Simulation summary

rhombohedral CaBiO3 (R3, rhombohedral) was studied in DFT-HSE06, where its calculated least direct gap equals 3.02 eV.
Within DFT-r2SCAN, orthorhombic Y2NiB10 (Pbam, orthorhombic) is found to have an interband ε2 (3 eV) of 8.9 and an interband ε2 (5 eV) of 8.2.